Ba2PdNbO6 (Fm-3m) was studied in DFT (r2SCAN), where its unscreened Drude plasma frequency ħω_p equals 2.69 eV, its lowest bulk plasmon energy equals 1.35 eV, its above-plasmon transparency window width equals 0.78 eV, its solar absorptance αs (opaque) equals 70 %, its visible light transmittance of a 10 nm film equals 83 % and its mean imaginary part of the interband dielectric function from 800 to 2500 nm equals 4.9. Within DFT (r2SCAN), LaYAu₂ (No. 123) is found to have a DOS(EF) (with SOC) of 0.57 per eV per atom. Within SOGGA, a (100) slab of Nb₄Pt (No. 12) (d_slab = 6.6 Å) is found to have an average DOS within approximately ±0.2 eV of the Fermi level of 1.488 states/eV per atom. Within r2SCAN+rVV10, Sr₃SeS₂ (No. 71) is found to have an elastic tensor component C44 of 25.6 GPa, an elastic tensor component C55 of 51.6 GPa and an elastic tensor component C66 of 25.8 GPa. Ba₂La₂Cu₂Fe₂O₁₁ (No. 99) was studied in r2SCAN+U, where its magnetic moment equals 0.32 μ_B/atom. Within r2SCAN+rVV10, amorphous Se₆₄Sb₂₂Ge₁₄ (remark: a learned potential made the glass; this method failed its lab check; its conductivities tend to be low) is found to have an Allen–Feldman thermal conductivity κAF at 300 K of 0.145 W/m-K and a thermal diffusivity coefficient at 300 K of 0.114 mm²/s. Within r2SCAN+rVV10 and r2SCAN, ordered SnSe₀.₅S₁.₅ (No. 6) is found to have an elastic tensor component C11 of 27.4 GPa, an elastic tensor component C12 of 11.4 GPa, an elastic tensor component C13 of 11.6 GPa, an elastic tensor component C22 of 128 GPa, an elastic tensor component C23 of 34.4 GPa and an elastic tensor component C33 of 128 GPa. Sr2Pd4Sn3Si (P-4m2) was studied in DFT (r2SCAN), where its imaginary part of the interband dielectric function at 3 eV equals 4.2 and its imaginary part of the interband dielectric function at 5 eV equals 7.1.